Simulation summary

1. LiAl2SbTe2 (I-4m2): r2SCAN+D4 unit cell volume (12 atoms) 352.9 Å³
2. LaYTa<sub>2</sub>O<sub>8</sub> (No. 5): SevenNet-l3i5 (machine-learned potential) unit cell volume 320.5 Å³, number of atoms in the cell 24
3. Y3ScAl4 (Im-3m): SevenNet-0 (machine-learned potential) unit cell volume 360.1 Å³, number of formula units Z 2
4. Au<sub>2</sub>SnTiTe<sub>4</sub> (No. 42): PET-MAD-S 1.6 (machine-learned potential) volume of the conventional unit cell 1049 Å³, number of formula units Z 4